## Cs2PdI4Br2 (space group I4/mmm)
r²SCAN+rVV10 results
total spin moment: 0.00 μB/formula unit

## cubic Hf3N4 (space group I-43d, #220)
DFT-HSE06 results
magnetic moment per formula unit: 0.00 μB